Calculated properties

Crystal  Symmetry  Case  Functional  Remark  Result
MgTi2O4  Cmcm  -  DFT-LDA  -  density of states within about 0.4 eV of the Fermi energy 0.418 states/eV per atom
orthorhombic LaYRu2Zn  #44  -  r2SCAN meta-GGA  -  CIE L* 77; a* 2; CIE 1976 b* coordinate -2; CIELAB chroma 3
monoclinic Tl3LaSc2Te6  #12  -  r²SCAN+rVV10  -  volume per atom 33.2 Å3/atom
Sc2Rh4ZnSn  R-3m  -  HSE06 hybrid DFT  -  calculated E_gap 0.00 eV
Mg3ZnSe4  Cmmm  -  DFT (PBEsol)  -  bulk modulus B0 68 GPa
K3Na(BO3)2  P-3m1  -  r2SCAN meta-GGA  -  volume per atom 15.7 Å3/atom
tetragonal BiCuOSe  #129  -  r2SCAN meta-GGA  -  F_vib(50 K) 30 meV atom⁻¹; F_vib(100 K) 24 meV atom⁻¹; F_vib(200 K) 0.0 meV atom⁻¹; F_vib(298 K) -34 meV atom⁻¹; F_vib(600 K) -181 meV atom⁻¹; F_vib(1000 K) -436 meV atom⁻¹
AlIn5P6  P31m  -  PET-MAD-S 1.6 (machine-learned potential)  -  lowest optical phonon frequency at Γ (imaginary shown as negative) 58.89 cm-1
Ta3W  R-3m  neutral Ta-on-W antisite, 32-atom cell  SCAN+rVV10  -  density of states within about 0.4 eV of the Fermi energy 1.060 states/eV per atom
CuMg30VO32  Pmmm  -  r²SCAN+U shifted to the HSE06 gap  -  calculated absorption edge offset above Eg 0.01 eV; lowest photon energy with direct absorption coefficient α_dir ≥ 10 μm⁻¹ 3.23 eV; absorption coefficient at 589 nm from direct transitions 0.00 per μm; ideal solar cell efficiency for a 0.5 μm thick absorber with direct absorption only 3.5 %
orthorhombic Ba3Pt2Bi3  #63  -  r²SCAN+rVV10  -  volume-normalized absorption cross section of a small nanosphere in water (400–700 nm) 13 μm²/μm³; volume-normalized absorption cross section of a small nanosphere in water (700–1350 nm) 7.9 μm²/μm³
triclinic MgMnW2O8  #2  SL with (m, n) = (2, 2)  DFT (PBEsol)  not the ground state  volume per atom 11.0 Å3/atom